Computed values

We ran r²SCAN-L on monoclinic Zn2Mo6Ta6Mg4C9 (C2/m) and found that its total magnetic moment is 0.00 μB per formula unit.